ScPd7Ge2 [I4/mmm] / PBEsol / volume of the conventional unit cell (Z = 2): 315.4 Å³
Ta2HfSi6 [C222, #21] / PET-OMat-S (machine-learned potential) / conventional cell volume: 273.3 Å³ / number of atoms in the cell: 18
Sr2LaRuO6 [R-3, #148] / r2SCAN / unit cell volume (hexagonal axes, Z = 3): 444.0 Å³
MoB2 [P63/mmc, #194] / r2SCAN / cell volume V: 109.4 Å³ / number of formula units Z: 4
AlCl2I [C2/m, #12] / HSE06+D3 (remark: doubtful: it relaxed to a cell whose proportions differ from the given one's by over 8%) / unit cell volume: 592.7 Å³ / number of atoms in the cell: 16
zinc-blende AlP / PBEsol / unit cell volume (8 atoms): 163.8 Å³
BaAg4Te3 [Cmcm] / r2SCAN+rVV10 / volume of the unit cell (32 atoms): 885.1 Å³
Cs4SCl2 [Cmmm, #65] / r2SCAN+rVV10 / unit cell volume: 673.7 Å³ / number of formula units Z: 2
NaVSi2O6 pyroxene / r2SCAN+U, at 300 K with vibrations / unit cell volume (Z = 4): 432.4 Å³ / volume per atom: 10.81 Å³
Fe5In [Cmmm, #65] / MACE-MPA-0 (machine-learned potential) / volume of the unit cell: 159.7 Å³ / number of formula units Z: 2
CsRbV2As4 [F-43m, #216] / optB88-vdW / cell volume (32 atoms): 1184 Å³
Sr2ScNbO6 [P4/mcc, #124] / SevenNet-l3i5 (machine-learned potential) / cell volume: 271.7 Å³ / number of formula units Z: 2
hexagonal close-packed Ta / PBE / volume of the conventional unit cell (2 atoms): 37.49 Å³
AuGaO2 [P63/mmc] / PET-OMAD-S (machine-learned potential) / unit cell volume (Z = 2): 95.59 Å³
Pb2ZnS3 [I4/mmm, #139] / PBEsol / cell volume V (Z = 2): 278.5 Å³
RuCoNiAl3 [P4mm, #99] / PBEsol / unit cell volume: 72.73 Å³ / number of formula units Z: 1 / volume per atom: 12.12 Å³
CsTlGe2Cl6 [P4/mmm, #123] / PBEsol / unit cell volume (10 atoms): 276.8 Å³
W24N47Cl [C2, #5] / r2SCANh / conventional cell volume (144 atoms): 2902 Å³
Zr2HfIn3 [P4/mmm, #123] / PBEsol / unit cell volume: 126.6 Å³ / number of atoms in the cell: 6
BaCd2O3 [Imm2, #44] / r2SCAN / unit cell volume: 192.5 Å³ / number of formula units Z: 2 / volume per atom: 16.04 Å³
LiV(PO4)F [P-1, #2] / r2SCAN+U+rVV10 / conventional cell volume: 172.0 Å³ / number of formula units Z: 2 / volume per atom: 10.75 Å³
TiSn2SSe5 [P3m1] / PET-OMat-S+D3(BJ) (machine-learned potential) / unit cell volume (9 atoms): 213.1 Å³
BaSn2Bi [Cmcm, #63] / r2SCAN+rVV10 / volume of the unit cell: 523.5 Å³ / number of atoms in the cell: 16
K3V5O14 [P31m, #157] / r2SCAN+U / unit cell volume (22 atoms): 328.0 Å³
Ag8AlAs7Se16 [P-1, #2] / r2SCANh / cell volume V (Z = 1): 714.9 Å³
Ti3SiC [Cmcm, #63] / r2SCAN / unit cell volume: 270.2 Å³ / number of formula units Z: 4
Ta4NbMo [Amm2] / PBEsol / conventional cell volume (12 atoms): 205.6 Å³ / volume per atom: 17.14 Å³
Ga [Pa-3, #205] / r2SCAN-L / unit cell volume: 151.9 Å³ / number of atoms in the cell: 8
Pb2Hg2SeTe3 [Pm, #6] / LDA / conventional cell volume: 255.1 Å³ / number of formula units Z: 1
Cu2PtNiAl2 [P4mm] / HSE06 / unit cell volume (Z = 1): 77.52 Å³
Cs4MgCdPb2 [C2/m] / PET-MAD-S 1.6+D3(BJ) (machine-learned potential) / unit cell volume (16 atoms): 767.1 Å³ / volume per atom: 47.94 Å³
HfSe2 [Pca21, #29] / PBEsol / cell volume (Z = 4): 265.0 Å³